First-principles data

According to r²SCAN, Rh6LaSi4 (P-6m2) has a 3p-projected electron count per Si site in the occupied bands of 2.6 and an occupied Si 3p band centre relative to EF of -4.33 eV.
According to r2SCAN+U, AuMnO3 (P21/m) (at 600 K) has an ω at 50% κph accumulation (100 nm grains) of 83 cm^-1 and an ω at 90% κph accumulation (100 nm grains) of 283 cm^-1.
According to r²SCAN, Sn5Rb6I6F10 (C2/m) has a r²SCAN bandgap excluding SOC of 1.83 eV.
According to r²SCAN, InHf3B (Pm-3m) has a mass density of 11.40 g/cm3, an average nearest-neighbor distance of 2.482 angstrom, a cell parameter a of 4.584 angstrom and an average distance from the Hf site to its 2 nearest neighbors of 2.292 angstrom.
At the r2SCAN+U level, CrMgCsF6 (P312) shows a conduction-band effective mass of 20.00 mₑ.
At the r2SCAN+rVV10 shifted to the HSE06 gap level, La2NI2F (Ibam) shows an a-axis refractive index at 589 nm of 2.26, a refractive index for 589 nm light polarised parallel to the b-axis of 2.22 and a nc(589 nm) of 2.32.
At the r²SCAN level, PtRhFeNb (Pmmm) shows a ρλ along the worst axis of 18.2 ×10⁻¹⁶ Ω m² and a current spin polarization of -53 %.
According to r2SCAN+DMFT at 600 K with a fixed double counting, CoMnB2 (Pmc21) (double counting: fixed, bands: r2scan, kelvin: 600) has a magnetic-ion contribution to the states at the poorer edge of the DMFT gap (0 if there is no gap or a wide band sets it) of 0.00 %.